chalcopyrite copper indium diselenide | PBEsol+D3 | volume of the unit cell (Z = 4) 385.0 Å³
silicon diselenide (space group Ibam) | DFT-PBEsol | unit cell volume (36 atoms) 1042 Å³ | volume per atom 28.95 Å³